Simulation summary

ZrPdGe in Pnma was studied in HSE06+SOC, where its intrinsic σ/τ at 300 K equals 19 ×10¹⁸ per Ω m s, its intrinsic σ/τ at 600 K equals 23 ×10¹⁸ per Ω m s and its intrinsic σ/τ at 900 K equals 28 ×10¹⁸ per Ω m s.

CsAgCl3 in I4/mmm, No. 139 was studied in r2SCAN+SOC (remark: The undoped crystal's own electrons and holes change the coefficient by 10 μV/K or more up to 10²¹ per cm³ at 300 K, up to 10²¹ at 600 K and up to 10²¹ at 900 K, and the second set's often at heavier doping and lower temperature too. Those values, of which some even have their sign reversed, hang on the overlap, and on giving electrons and holes the same relaxation time. r2SCAN can close a real gap. HSE06 gives these bands no gap), where its intrinsic σ/τ at 300 K equals 96 ×10¹⁸ per Ω m s, its intrinsic σ/τ at 600 K equals 96 ×10¹⁸ per Ω m s and its intrinsic σ/τ at 900 K equals 97 ×10¹⁸ per Ω m s.

SbSe2 in C2/m, No. 12 was studied in HSE06+SOC, where its largest principal value of the undoped σ/τ tensor at 600 K equals 0.00029 ×10¹⁸ per Ω m s, its largest principal value of the undoped σ/τ tensor at 900 K equals 0.021 ×10¹⁸ per Ω m s, its undoped electrical conductivity over relaxation time along the second principal axis at 600 K equals 0.00025 ×10¹⁸ per Ω m s, its undoped electrical conductivity over relaxation time along the second principal axis at 900 K equals 0.016 ×10¹⁸ per Ω m s, its σ_3/τ (undoped, 600 K) equals 0.00011 ×10¹⁸ per Ω m s and its σ_3/τ (undoped, 900 K) equals 0.0084 ×10¹⁸ per Ω m s.

Within HSE, TlPrTe2 in R-3m, No. 166 is found to have an intrinsic σ/τ at 600 K of 0.00064 ×10¹⁸ per Ω m s and an intrinsic σ/τ at 900 K of 0.024 ×10¹⁸ per Ω m s.